Compound & Symmetry & Case & Functional & Remark & Result \\
\hline
ScTi5N3 & Imma & (010) surface & DFT-r2SCAN & - & work function 3.01 eV \\
strontium uranium niobium oxide SrUNbO$_{6}$ & P$\bar{3}$1c & - & r2SCAN+U & - & magnetisation 0.083 T \\
Ag1 Ge2 P4 Si1 & Fmm2 & - & DFT-r2SCAN & - & field gradient Vzz (Si) 0.69 ×10²¹ V/m²; field gradient's asymmetry (Si) 0.98 \\
film of BaMoO$_{3}$ (100) on GaSb (100) & - & - & r2SCAN+rVV10 & - & shortest distance across 2.59 Å; interface dipole -1.37 eV \\
AgCuAl$_{3}$ intermetallic & I4mm & (110) surface plane, 5.9 Å thick layer & r2SCAN+D4 & - & surface energy 1.39 J/m2 \\
Cu1 Ge1 La3 S7 & P6$_{3}$ & La vacancy & r2SCAN with HSE06 band edges & further charges may be stable & emission width at 300 K (electron capture at charge -2) 0.35 eV \\
Ti$_{3}$PtBe$_{8}$ intermetallic & R3m & - & DFT-r2SCAN & - & mean Bader charge (Ti) 1.10 e; mean Bader charge (Pt) -3.10 e \\
C$_{19}$H$_{15}$NO$_{5}$ & P$\bar{1}$ & - & r2SCAN+rVV10 & - & energy above hull 233 meV/atom; cohesive energy 5.24 eV/atom; density 1.49 g/cm³ \\
CdPbF6 & R-3 & at 6 GPa & DFT-HSE06 & - & calculated band gap 4.53 eV \\
Sr2Ag2SeSF2 & P4mm & - & DFT-r2SCAN & - & field gradient Vzz (Ag) -1.58 ×10²¹ V/m²; field gradient's asymmetry (Ag) 0.96; field gradient Vzz (Se) 10.9 ×10²¹ V/m²; field gradient's asymmetry (Se) 0.00; field gradient Vzz (S) 2.76 ×10²¹ V/m²; field gradient's asymmetry (S) 0.00 \\
sodium magnesium osmium hydride NaMg$_{4}$Os$_{2}$H$_{13}$ & P6$_{3}$/mmc & - & DFT-r2SCAN & - & mean Bader charge (Na) 0.85 e; mean Bader charge (Mg) 1.70 e; mean Bader charge (Os) -0.44 e; mean Bader charge (H) -0.52 e \\
Cu1 F1 Nb1 O3 & P$\bar{1}$ & - & DFT-r2SCAN & - & shear modulus 51 GPa; Young's modulus 133 GPa \\